DFT results

Q: What does r2SCAN give for monoclinic ordered Zn0.5Hg0.5Se0.5S0.25Te0.25 [Pm]?
A: The cell volume is 211.5 Å³, the number of atoms in the cell is 8 and the volume per atom is 26.44 Å³.

Task: estimate the r2SCAN result for hexagonal HfP [P6_3/mmc].
Answer: unit cell volume (Z = 2) 73.60 Å³

Task: estimate the r2SCAN+rVV10 result for tetragonal Ba2CsBr4Cl [I4/mcm].
Answer: unit-cell volume 1132 Å³ and number of formula units Z 4

Task: estimate the AM05 result for β′-AgMg.
Answer: conventional cell volume 35.80 Å³ and number of formula units Z 1

Q: What does SevenNet-l3i5 (machine-learned potential) give for tetragonal HfBa3O5 [I4/mcm]?
A: The unit cell volume is 701.2 Å³ and the number of formula units Z is 4.

Q: What does HSE06+D3 give for CrIn2SnAs4 [I-42m]?
A: The volume of the conventional unit cell (16 atoms) is 419.2 Å³.

Q: What does r2SCAN give for Fe31Si12 [P321]?
A: The unit cell volume is 500.9 Å³, the number of atoms in the cell is 43 and the volume per atom is 11.65 Å³.

Q: What does LDA give for Ni3Cu3Sn2 [P-6m2]?
A: The volume of the conventional unit cell (Z = 1) is 101.2 Å³.

Q: What does r2SCAN+U give for monoclinic MnP2O7 [P2_1/c]?
A: The unit cell volume is 474.4 Å³ and the number of atoms in the cell is 40.

Task: estimate the HISS result for wurtzite GaN [P63mc].
Answer: volume of the unit cell 44.54 Å³, number of atoms in the cell 4 and volume per atom 11.14 Å³

Q: What does HSE06+D3(BJ) give for orthorhombic TaSe5 [Cmcm]?
A: The cell volume (Z = 4) is 552.1 Å³.

Task: estimate the r2SCAN result for orthorhombic Ga3ZnSc3 [Cmcm].
Answer: unit cell volume 528.9 Å³, number of formula units Z 4 and volume per atom 18.89 Å³

Q: What does PBE+D4 give for c-BAs?
A: The unit cell volume is 108.2 Å³, the number of atoms in the cell is 8 and the volume per atom is 13.53 Å³.

Q: What does r2SCAN give for Mg5Ir3O12 [P-62m]?
A: The cell volume (Z = 1) is 207.4 Å³.

Q: What does MACE-MPA-0 (machine-learned potential) give for rhombohedral ordered GaAs0.8Sb0.2 [R3m]?
A: The cell volume V (hexagonal axes, 30 atoms) is 744.9 Å³.

Task: estimate the PET-OMAD-S (machine-learned potential) result for tetragonal Zn2AgV [P4/mmm].
Answer: cell volume V (Z = 1) 56.46 Å³